Simulation summary

SrCrNiAs2 in I-4m2 / DFT (r2SCAN) / states at the Fermi level per eV per atom of its element (Sr 4d) 0.17 / states at the Fermi level per eV per atom of its element (Cr 3d) 0.29 / states at the Fermi level per eV per atom of its element (Ni 3d) 0.26 / states at the Fermi level per eV per atom of its element (As 4s) 0.020 / states at the Fermi level per eV per atom of its element (As 4p) 0.18
AgRu4Hf5 in #123 / DFT (r2SCAN) / states at the Fermi level per eV per atom of its element (Hf 5d) 0.39 / states at the Fermi level per eV per atom of its element (Ru 4d) 0.14 / states at the Fermi level per eV per atom of its element (Ag 4d) 0.083
Ba2Sr3Bi3 in P63/mcm / r2SCAN+rVV10 / states at the Fermi level per eV per atom of its element (Ba 5d) 0.085 / states at the Fermi level per eV per atom of its element (Sr 4d) 0.18 / states at the Fermi level per eV per atom of its element (Bi 6s) 0.005 / states at the Fermi level per eV per atom of its element (Bi 6p) 0.029
Nb4FeGa in P4/mcc / DFT (r2SCAN) / states at the Fermi level per eV per atom of its element (Nb 4d) 0.87 / states at the Fermi level per eV per atom of its element (Fe 3d) 0.99 / states at the Fermi level per eV per atom of its element (Ga 4s) 0.018 / states at the Fermi level per eV per atom of its element (Ga 4p) 0.20
Cu2PtPd in #123 / DFT (r2SCAN) / states at the Fermi level per eV per atom of its element (Pd 4d) 0.66 / states at the Fermi level per eV per atom of its element (Pt 5d) 1.05 / states at the Fermi level per eV per atom of its element (Cu 3d) 0.56
Pd2SrF11 in #140 / DFT (r2SCAN) / states at the Fermi level per eV per atom of its element (Sr 4d) 0.021 / states at the Fermi level per eV per atom of its element (Pd 4d) 1.78 / states at the Fermi level per eV per atom of its element (F 2p) 0.56
Au4Ta3 in #139 / DFT (r2SCAN) / states at the Fermi level per eV per atom of its element (Ta 5d) 1.30 / states at the Fermi level per eV per atom of its element (Au 5d) 0.14
La6SrTe8 in #225 / r2SCAN+rVV10 / states at the Fermi level per eV per atom of its element (Sr 4d) 0.10 / states at the Fermi level per eV per atom of its element (La 5d) 0.60 / states at the Fermi level per eV per atom of its element (La 4f) 0.13 / states at the Fermi level per eV per atom of its element (Te 5s) 0.002 / states at the Fermi level per eV per atom of its element (Te 5p) 0.045
Pt8Al in I4/mmm / DFT (r2SCAN) / states at the Fermi level per eV per atom of its element (Pt 5d) 0.98 / states at the Fermi level per eV per atom of its element (Al 3p) 0.11
Na8AuHg2 in C2/m / DFT (r2SCAN) / states at the Fermi level per eV per atom of its element (Au 5d) 0.022 / states at the Fermi level per eV per atom of its element (Hg 5d) 0.006
Ga3Ba2Ge5 in #115 / DFT (r2SCAN) / states at the Fermi level per eV per atom of its element (Ba 5d) 0.20 / states at the Fermi level per eV per atom of its element (Ga 4s) 0.045 / states at the Fermi level per eV per atom of its element (Ga 4p) 0.18 / states at the Fermi level per eV per atom of its element (Ge 4s) 0.055 / states at the Fermi level per eV per atom of its element (Ge 4p) 0.26
La6P5Se in #12 / r2SCAN+rVV10 / states at the Fermi level per eV per atom of its element (La 5d) 0.30 / states at the Fermi level per eV per atom of its element (La 4f) 0.035 / states at the Fermi level per eV per atom of its element (P 3p) 0.054 / states at the Fermi level per eV per atom of its element (Se 4p) 0.033
GaNi3La in #74 / DFT (r2SCAN) / states at the Fermi level per eV per atom of its element (La 5d) 0.49 / states at the Fermi level per eV per atom of its element (La 4f) 0.053 / states at the Fermi level per eV per atom of its element (Ni 3d) 0.43 / states at the Fermi level per eV per atom of its element (Ga 4s) 0.034 / states at the Fermi level per eV per atom of its element (Ga 4p) 0.45
PtCaN in #131 / DFT (r2SCAN) / states at the Fermi level per eV per atom of its element (Ca 3d) 0.15 / states at the Fermi level per eV per atom of its element (Pt 5d) 0.34 / states at the Fermi level per eV per atom of its element (N 2p) 0.31
MnCr4 in #12 / DFT (r2SCAN) / states at the Fermi level per eV per atom of its element (Cr 3d) 0.53 / states at the Fermi level per eV per atom of its element (Mn 3d) 0.90
Fe17Sm2H3 in #166 / DFT (r2SCAN) / states at the Fermi level per eV per atom of its element (Sm 5d) 0.38 / states at the Fermi level per eV per atom of its element (Fe 3d) 0.45 / states at the Fermi level per eV per atom of its element (H 1s) 0.068
CuSc2Si in #38 / DFT (r2SCAN) / states at the Fermi level per eV per atom of its element (Sc 3d) 0.70 / states at the Fermi level per eV per atom of its element (Cu 3d) 0.084 / states at the Fermi level per eV per atom of its element (Si 3p) 0.10
In2NiBa in #63 / DFT (r2SCAN) / states at the Fermi level per eV per atom of its element (Ba 5d) 0.45 / states at the Fermi level per eV per atom of its element (Ni 3d) 0.52 / states at the Fermi level per eV per atom of its element (In 5s) 0.043 / states at the Fermi level per eV per atom of its element (In 5p) 0.46
La6As3P2S in #12 / r2SCAN+rVV10 / states at the Fermi level per eV per atom of its element (La 5d) 0.30 / states at the Fermi level per eV per atom of its element (La 4f) 0.036 / states at the Fermi level per eV per atom of its element (As 4s) 0.001 / states at the Fermi level per eV per atom of its element (As 4p) 0.056 / states at the Fermi level per eV per atom of its element (P 3p) 0.053 / states at the Fermi level per eV per atom of its element (S 3p) 0.029
Al2CuIrNi2Ti2 in #115 / DFT (r2SCAN) / states at the Fermi level per eV per atom of its element (Ti 3d) 0.80 / states at the Fermi level per eV per atom of its element (Ni 3d) 0.78 / states at the Fermi level per eV per atom of its element (Ir 5d) 0.59 / states at the Fermi level per eV per atom of its element (Cu 3d) 0.10 / states at the Fermi level per eV per atom of its element (Al 3p) 0.24
Zn3Ni6Ti in #11 / DFT (r2SCAN) / states at the Fermi level per eV per atom of its element (Ti 3d) 0.62 / states at the Fermi level per eV per atom of its element (Ni 3d) 0.46 / states at the Fermi level per eV per atom of its element (Zn 3d) 0.011
LaPdBi2 in P4/nmm / r2SCAN+rVV10 / states at the Fermi level per eV per atom of its element (La 5d) 0.66 / states at the Fermi level per eV per atom of its element (La 4f) 0.14 / states at the Fermi level per eV per atom of its element (Pd 4d) 0.51 / states at the Fermi level per eV per atom of its element (Bi 6s) 0.022 / states at the Fermi level per eV per atom of its element (Bi 6p) 0.62
Zn3Cu2Ba2 in #12 / DFT (r2SCAN) / states at the Fermi level per eV per atom of its element (Ba 5d) 1.06 / states at the Fermi level per eV per atom of its element (Cu 3d) 0.088 / states at the Fermi level per eV per atom of its element (Zn 3d) 0.007
LuPt in Pnma / DFT (r2SCAN) / states at the Fermi level per eV per atom of its element (Lu 5d) 0.65 / states at the Fermi level per eV per atom of its element (Lu 4f) 0.002 / states at the Fermi level per eV per atom of its element (Pt 5d) 0.11
SrAg3Ge2 in C2/m / DFT (r2SCAN) / states at the Fermi level per eV per atom of its element (Sr 4d) 0.45 / states at the Fermi level per eV per atom of its element (Ag 4d) 0.11 / states at the Fermi level per eV per atom of its element (Ge 4s) 0.037 / states at the Fermi level per eV per atom of its element (Ge 4p) 0.83
ZnPdNbTi in #99 / DFT (r2SCAN) / states at the Fermi level per eV per atom of its element (Ti 3d) 1.20 / states at the Fermi level per eV per atom of its element (Nb 4d) 1.09 / states at the Fermi level per eV per atom of its element (Pd 4d) 0.16 / states at the Fermi level per eV per atom of its element (Zn 3d) 0.014
BiAuAg6 in #187 / DFT (r2SCAN) / states at the Fermi level per eV per atom of its element (Ag 4d) 0.042 / states at the Fermi level per eV per atom of its element (Au 5d) 0.048 / states at the Fermi level per eV per atom of its element (Bi 6s) 0.047 / states at the Fermi level per eV per atom of its element (Bi 6p) 0.52
Zn3PtNi in #15 / DFT (r2SCAN) / states at the Fermi level per eV per atom of its element (Ni 3d) 0.39 / states at the Fermi level per eV per atom of its element (Pt 5d) 0.16 / states at the Fermi level per eV per atom of its element (Zn 3d) 0.008
Au2AgRhLa4 in #166 / DFT (r2SCAN) / states at the Fermi level per eV per atom of its element (La 5d) 1.09 / states at the Fermi level per eV per atom of its element (La 4f) 0.13 / states at the Fermi level per eV per atom of its element (Rh 4d) 0.37 / states at the Fermi level per eV per atom of its element (Ag 4d) 0.083 / states at the Fermi level per eV per atom of its element (Au 5d) 0.089
YBa2GeSe5 in #36 / r2SCAN+rVV10 / states at the Fermi level per eV per atom of its element (Ba 5d) 0.008 / states at the Fermi level per eV per atom of its element (Y 4d) 0.019 / states at the Fermi level per eV per atom of its element (Ge 4s) 0.11 / states at the Fermi level per eV per atom of its element (Ge 4p) 0.052 / states at the Fermi level per eV per atom of its element (Se 4p) 0.036
Zn6Sr in #62 / DFT (r2SCAN) / states at the Fermi level per eV per atom of its element (Sr 4d) 0.54 / states at the Fermi level per eV per atom of its element (Zn 3d) 0.007
Al2CuRh4Ni in #123 / DFT (r2SCAN) / states at the Fermi level per eV per atom of its element (Ni 3d) 0.41 / states at the Fermi level per eV per atom of its element (Rh 4d) 0.59 / states at the Fermi level per eV per atom of its element (Cu 3d) 0.38 / states at the Fermi level per eV per atom of its element (Al 3p) 0.11